DFT results

Calculations on CaAlGaSe4 in Ama2 with SOGGA11 yield a unit cell volume of 718.2 Å³ and a number of formula units Z of 4. With PBE, we obtain for MnCrO4 in Cmmm a unit cell volume (Z = 2) of 114.1 Å³. With PBEsol, we obtain for CaMnCoP2 in I-4m2 a unit cell volume of 140.2 Å³ and a number of atoms in the cell of 10. Calculations on MoFe3B4 in Cc with MACE-MPA-0 (machine-learned potential) yield a unit cell volume of 272.1 Å³ and a number of formula units Z of 4. With BLYP, we obtain for HfTaIn4 in P4/mmm a unit cell volume (6 atoms) of 145.3 Å³ and a volume per atom of 24.22 Å³. With PBEsol, we obtain for Mg3HgS4 in P-43m a unit cell volume of 185.8 Å³ and a number of formula units Z of 1. Calculations on SnPtO4 in Cmmm with PBEsol yield a unit cell volume (12 atoms) of 137.9 Å³. Calculations on Cu5Ag in P4/mmm with r2SCAN yield a unit cell volume (Z = 1) of 74.70 Å³. With r2SCAN, we obtain for SrCa3Cu4N4 in P-4m2 a unit cell volume of 187.9 Å³ and a number of formula units Z of 1. Calculations on AcHf2N3 in P-3m1 with r2SCAN yield a unit cell volume of 84.06 Å³ and a number of formula units Z of 1. Calculations on Cu2CdSiTe2S2 in C2 with r²SCANh yield a unit cell volume (16 atoms) of 371.2 Å³. With r²SCAN+rVV10, we obtain for LaSnGe in Cmcm a unit cell volume (Z = 4) of 325.1 Å³. Calculations on Ba2CoWO6 in Fm-3m with HSEsol yield a unit cell volume (40 atoms) of 516.4 Å³. Calculations on Li6Mn2O5F3 in C2/m with r²SCAN+U yield a unit cell volume of 265.6 Å³ and a number of atoms in the cell of 32. With PBEsol, we obtain for FeMn in Pmma (remark: doubtful) a unit cell volume of 40.59 Å³ and a number of formula units Z of 2. With HSE06, we obtain for BaMg3Ga2Ge2O10Cl2 in C2 a unit cell volume (40 atoms) of 558.8 Å³ and a volume per atom of 13.97 Å³. Calculations on Eu3Ni3Sb4 in I-43d with PBE+U yield a unit cell volume of 938.4 Å³, a number of atoms in the cell of 40 and a volume per atom of 23.46 Å³. With PET-OMat-S (machine-learned potential), we obtain for YIn2Ga9N12 in P1 a unit cell volume of 310.7 Å³ and a number of atoms in the cell of 24. With PET-MAD-S 1.6 (machine-learned potential), we obtain for Ta2PbSiGe4 in P-42m a unit cell volume of 208.0 Å³ and a number of formula units Z of 1. With PBEsol, we obtain for GeSiN2O in Cm a unit cell volume of 258.6 Å³ and a number of formula units Z of 4. Calculations on Pb3CdS4 in Pmn21 with r2SCAN yield a unit cell volume (16 atoms) of 406.2 Å³. With r2SCAN, we obtain for ZrNi8 in I4/mmm a unit cell volume (18 atoms) of 208.1 Å³. Calculations on K2LiAlP2 in P-4m2 with HSEsol yield a unit cell volume of 130.3 Å³ and a number of formula units Z of 1. Calculations on Sc2In2N3F3 in C2 with r2SCAN yield a unit cell volume of 272.4 Å³ and a number of formula units Z of 2. Calculations on Pd5AuInSb in Amm2 with MACE-MPA-0 (machine-learned potential) yield a unit cell volume of 272.6 Å³ and a number of formula units Z of 2. With r2SCAN, we obtain for InGa3O6 in R3 a unit cell volume (hexagonal axes) of 310.5 Å³ and a number of formula units Z of 3. With LDA, we obtain for RhCu in P3m1 a unit cell volume (Z = 2) of 49.31 Å³ and a volume per atom of 12.33 Å³. With PBE, we obtain for Li2ZrTeO6 in R3 a unit cell volume (hexagonal axes, 30 atoms) of 331.3 Å³. Calculations on Sr4V4O11 in C2/m with r2SCAN yield a unit cell volume (Z = 2) of 497.0 Å³ and a volume per atom of 13.08 Å³. With PBE, we obtain for CsPt in Cmcm a unit cell volume of 304.0 Å³ and a number of atoms in the cell of 8. Calculations on MgPb3Zn2Te6 in P3m1 with PBEsol yield a unit cell volume (Z = 1) of 434.7 Å³. Calculations on LaRu2SiP in I4mm with mBEEF yield a unit cell volume of 170.1 Å³, a number of atoms in the cell of 10 and a volume per atom of 17.01 Å³.